Crystal & Space group & Theory & Result \\
\hline
monoclinic CuInSeS & Cc & DFT-PBEsol & unit cell volume 357.5 Å³; number of atoms in the cell 16 \\
rhombohedral Cs₃AuTe & R3̄ & DFT-PBE & unit cell volume (hexagonal axes) 1942 Å³; number of formula units Z 6 \\
tetragonal RbAgI₂ & I4̄m2 & DFT-PBEsol & unit cell volume 298.5 Å³; number of formula units Z 2; volume per atom 37.31 Å³ \\
monoclinic Si₂GeSn & P2/m & r2SCAN+rVV10 & unit cell volume 191.7 Å³; number of formula units Z 2 \\
defect chalcopyrite CdAl₂S₄ & - & MACE-MPA-0 (machine-learned potential) & unit cell volume 324.7 Å³; number of atoms in the cell 14 \\
tetragonal V₂Sn & I4/mmm & DFT (LDA) & unit cell volume 89.59 Å³; number of atoms in the cell 6 \\
tetragonal Ti₂Ta₂Co₅Ni & P4/mmm & SevenNet-0 (machine-learned potential) & unit cell volume (10 atoms) 131.7 Å³ \\
tetragonal MgInSe₂ & P4/mmm & DFT (r2SCAN) & unit cell volume 92.44 Å³; number of formula units Z 1 \\
příbramite (CuSbSe2) & Pnma & DFT-PBE & unit cell volume 393.1 Å³; number of formula units Z 4 \\
trigonal MgSiN₂ & P3m1 & DFT-PBE & unit cell volume 44.34 Å³; number of formula units Z 1 \\
tetragonal HfPd₂Pt & P4/mmm & DFT (r2SCAN) & unit cell volume 63.48 Å³; number of atoms in the cell 4; volume per atom 15.87 Å³ \\
tetragonal Mo(PO₄)N & P4/n & r2SCAN+rVV10 & unit cell volume 166.7 Å³; number of atoms in the cell 14 \\
orthorhombic KV₄O₁₀F & Cmc2₁ & DFT (r2SCAN) & unit cell volume 963.2 Å³; number of atoms in the cell 64 \\
monoclinic AlGa₃Se₆ & Cm & r2SCAN+SOC & unit cell volume 561.7 Å³; number of formula units Z 2 \\
monoclinic TiPt₇Si₅Ge₃ & Pm & DFT (LDA) & unit cell volume 244.4 Å³; number of atoms in the cell 16 \\
tetragonal Na₂H₄InO₄F & P4/nmm & SevenNet-l3i5+D3(BJ) (machine-learned potential) & unit cell volume (Z = 2) 297.5 Å³; volume per atom 12.40 Å³ \\